{"formula": "Co", "sg": "Fm-3m", "case": "(331) surface", "xc": "r2SCAN", "surface energy per unit area [J/m2]": 2.72, "measured": "Co (Fm-3m): mean surface energy = 1.95 J/m² (solid-vapour, near melting point)"}
{"formula": "interface of CdxMg1−xS (x = 0.25) with Hg0.1875Zn0.1875Mg0.625S grown on GaAs(001)", "xc": "HSE06+SOC", "ΔE_c (Hg0.1875Zn0.1875Mg0.625S relative to Cd0.25Mg0.75S) [eV]": -0.364, "ΔE_v (Cd0.25Mg0.75S relative to Hg0.1875Zn0.1875Mg0.625S) [eV]": -0.276, "calculated band gap E_g of Cd0.25Mg0.75S [eV]": 3.705, "calculated band gap E_g of Hg0.1875Zn0.1875Mg0.625S [eV]": 3.065}
{"formula": "monoclinic KCu(HSeO3)2Cl", "sg": "P2/c, no. 13", "xc": "r2SCAN", "conduction-band effective mass [m₀]": 21.00}
{"formula": "MgLa2O4", "sg": "Cmce", "case": "on the lattice of MgIn2O4", "xc": "PBEsol", "conduction-band effective mass [m₀]": 0.81}
{"formula": "monoclinic Nb2Ir2SnGe", "sg": "Pm, no. 6", "xc": "r2SCAN", "4d-projected electron count per Nb site in the occupied bands": 4.1, "barycentre of the filled part of the Nb 4d band referenced to the valence band edge E_v [eV]": -2.24, "5d-projected electron count per Ir site in the occupied bands": 7.9, "barycentre of the filled part of the Ir 5d band referenced to the valence band edge E_v [eV]": -3.11, "5s-projected electron count per Sn site in the occupied bands": 1.3, "barycentre of the filled part of the Sn 5s band referenced to the valence band edge E_v [eV]": -7.88}
{"formula": "orthorhombic SrLaRh2Ga4", "sg": "Amm2, no. 38", "xc": "r2SCAN", "unscreened free-carrier plasma energy ħω_p [eV]": 3.92, "lowest bare plasma energy over all polarisations [eV]": 3.42, "lowest volume plasmon energy E_p [eV]": 13.37, "−Re(ε)/Im(ε) at a wavelength of 633 nm": 0.24, "percentage of solar radiation absorbed by an opaque slab [%]": 41, "visible transmittance T_vis at a film thickness of 10 nm [%]": 33}
{"formula": "tetragonal TiPt2Ni", "sg": "P4/mmm, no. 123", "xc": "r2SCAN", "enthalpy of formation [eV atom⁻¹]": -0.83}
{"formula": "orthorhombic NbFeGe", "sg": "Amm2, no. 38", "case": "(120) surface, terminated by a half layer of Fe over Nb", "xc": "r2SCAN", "on-site magnetic moment μ of the outermost Fe atoms [Bohr magnetons]": 2.76}